DFT results

Crystal; Space group; Case; Functional; Remark; Result; experiment
SiOF2; Pnna; free carriers (electrons); r2SCAN + spin-orbit coupling; -; "Seebeck coefficient (1e+18 cm⁻³ doping, 300 K) -432 μV/K; Seebeck coefficient (1e+19 cm⁻³ doping, 300 K) -238 μV/K; Seebeck coefficient (1e+20 cm⁻³ doping, 300 K) -81 μV/K"; -
Fr2VCl5F; I4mm; -; r2SCAN+U+rVV10; -; mean V spin magnetic moment including the spin polarization it induces 1 μB; -
CuAlGe2S6; C2/c; -; r²SCAN; -; ΔE(VB1–VB2) 0.18 eV; -
ordered ZnW0.5Mo0.5N2; P-6m2; -; r²SCAN; without LO-TO splitting; highest phonon wavenumber at q = 0 (without LO–TO splitting) 741 1/cm; -
InSb(P2O7)2; Pna21; neutral In vacancy (V_{In}), In-rich; r²SCAN; -; formation energy E_f 12.35 eV; -
Na4Sc3UTe8; R-3m; -; r2SCAN+rVV10; -; "formation energy relative to the convex hull 14 meV/atom; atomisation energy per atom 4.03 eV per atom; density 5.21 g/cm3; formation energy E_f calculated with spin–orbit coupling (SOC) -1.318 eV per atom"; -
silver tetrafluoroaurate; I4/mcm; free carriers (electrons); HSE06 + spin-orbit coupling; -; "Seebeck coefficient (1e+18 cm⁻³ doping, 900 K) -805 μV/K; Seebeck coefficient (1e+19 cm⁻³ doping, 900 K) -607 μV/K; Seebeck coefficient (1e+20 cm⁻³ doping, 900 K) -409 μV/K; Seebeck coefficient (1e+21 cm⁻³ doping, 900 K) -217 μV/K"; -
K2ZnNp3O12; C2/m; -; HSE06; -; calculated E_g 2.84 eV; -
YSbO2S; P21/m; -; r²SCAN; -; average electron effective mass 0.74 m_e; -
La2Rh2Zn3; C2/m; -; r²SCAN; -; "imaginary part of the interband dielectric function at 3 eV 15; imaginary part of the interband dielectric function at 5 eV 7.7"; -
TaCu3Al; Cmcm; -; LAK; doubtful: it includes the strain energy of another functional's geometry; E_f 0.00 eV per atom; -
monolayer WSe2 stacked on monolayer HfS2; -; -; r2SCAN+rVV10; -; "interlayer binding energy per unit area 15.7 meV/Å²; interlayer distance d 3.46 Å; interface dipole -0.0663 eV"; -
RuSbP; Pmn21; -; r2SCAN shifted to the HSE06 gap; -; "calculated absorption threshold measured from the band-gap energy 0.64 eV; energy at which direct absorption first reaches 10 per micrometre 1.53 eV; direct contribution to the absorption coefficient at 589 nm 21 per μm; photovoltaic efficiency limit of a 0.5 μm film from direct optical transitions 12.5 %"; -
VIrGa; P-62m; -; r²SCAN; -; max. atomic-sphere spin moment m_s 0.83 μB; -
Sr2ZrPt4Sn3; P-4m2; -; r²SCAN; -; "optical reflectivity R at 450 nm 44 %; optical reflectivity R at 550 nm 50 %; optical reflectivity R at 633 nm 45 %; optical reflectivity R at 650 nm 46 %"; -
hexagonal MnPtGa; P63/mmc; dilute solid solution of copper; r²SCAN; "it replaces Pt; with a chemical potential of -1.49 eV for the replaced atom"; solution energy E_sol (elemental solute reference) -0.03 eV; -
Fe4Pt5Al; P4/mmm; -; r²SCAN; -; "C11 389 GPa; C12 93.2 GPa; C13 163 GPa; C33 313 GPa; C44 101 GPa; C66 57.2 GPa"; -
Li2AgUBr8; P-1; -; r2SCAN+U; -; "m*_DOS (electrons) 6.7 m_e; CB effective density of states at room temperature 4.4e+20 cm⁻³; energy of the next same-spin conduction band above the lowest conduction band 0.05 eV; effective hole mass 4.6 m_e; effective hole mass for density of states calculations 8.0 m_e; 300 K effective density of valence-band states N_V 5.7e+20 cm⁻³"; -
dimagnesium germanide; Pnma; -; r²SCAN; -; "real part of the dielectric function at 633 nm 23; ε″(633 nm) 30"; -
LiNbO3-type zinc metatitanate; R3c; -; r²SCAN; signs depend on the cell's orientation; "electro-optic coefficient r33 24.3 pm/V; electro-optic coefficient r51 6.13 pm/V; electro-optic coefficient r13 5.62 pm/V; electro-optic coefficient r22 0.24 pm/V"; -
Rb3BaMg2Cl9; P-3m1; -; r2SCAN+rVV10; -; "mean Bader atomic volume of rubidium 28.9 Å³; mean Bader atomic volume of barium 26.9 Å³; mean Bader atomic volume of magnesium 5.5 Å³; mean Bader atomic volume of chlorine 33.4 Å³"; -
Sr2AuZn3; Fmmm; -; r²SCAN; -; E_f -0.43 eV per atom; -
CaSc3Al8; R3m; -; r²SCAN; -; "mean Bader atomic volume of calcium 13.5 Å³; mean Bader atomic volume of scandium 13.3 Å³; mean Bader atomic volume of aluminum 21.4 Å³"; -
CeIr2Sn2; P4/nmm; -; r²SCAN; -; "elastic shear modulus 35.7 GPa; elastic modulus (E) 98.5 GPa; Poisson's ratio 0.38; density 11.7 g/cm3; inverse volume compressibility 134 GPa; universal anisotropy 0.17"; -
ScMgSn2; I4/mmm; -; r²SCAN; -; DOS at the Fermi level (SOC included) 0.58 per eV per atom; -
ordered Mg0.5Zn0.5Se0.5Te0.5; R3m; -; PBEsol; -; calculated minimum vertical band gap 1.526 eV; -
Ru3Ga2B2; Cmmm; -; r²SCAN; -; density of electronic states g(E) within roughly 0.2 eV on either side of the Fermi level 0.407 states/eV per atom; -
monolayer phosphorene on Al(100); -; -; r2SCAN+rVV10; -; "rigid work of separation 0.642 J/m^2; monolayer–substrate separation 2.58 Å; WF of the contact 4.44 eV; vacuum-level shift ΔE_vac upon sheet adsorption 0.188 eV"; -
beta-Ga2O3; C2/m; -; derived from HSE06 and from r2SCAN's bands fitted to HSE06's (with spin-orbit coupling); -; calculated band-gap energy (incl. SOC) 4.18 eV; band gap 4.9 eV (direct)
Cs2HgI; Cmcm; -; r2SCAN+rVV10; -; E_f -0.96 eV per atom; -
La2NiVO6; R-3; -; HSE06; not the ground state; calculated E_g 2.74 eV; -
ordered Cd0.6Hg0.4S0.6Te0.4; I-4m2; -; PET-OMAD-S (machine-learned potential); -; "polycrystalline shear modulus in the Voigt-Reuss-Hill approximation 11.99 GPa; modulus of elasticity (Hill average) 33.33 GPa; elastic stiffness c11 79.19 GPa; elastic stiffness c12 29.99 GPa; elastic stiffness c13 44.09 GPa; elastic stiffness c33 59.39 GPa"; -